r²SCAN+rVV10 gives tetragonal GeBSe4 (I4_1/a, #88) a CIE 1976 lightness of 50, a CIELAB a* (+ red, − green) of -1, a CIE b* of -6 and a C* (CIELAB color) of 6.
DFT-r2SCAN gives tetragonal Zn5Ni4Ta (P4/mmm, #123) a CIE 1976 lightness of 79, a CIELAB a* (+ red, − green) of 0.00, a CIE b* of 15 and a C* (CIELAB color) of 15.
DFT-r2SCAN predicts that tetragonal Cr5W4V (P4/mmm, #123) has a CIE 1976 lightness of 81, a CIELAB a* (+ red, − green) of 0.00, a CIE b* of 2 and a C* (CIELAB color) of 2.
DFT-r2SCAN gives orthorhombic AlGa14In (Amm2, #38) a CIE 1976 lightness of 97, a CIELAB a* (+ red, − green) of 0.00, a CIE b* of 0.00 and a C* (CIELAB color) of 0.00.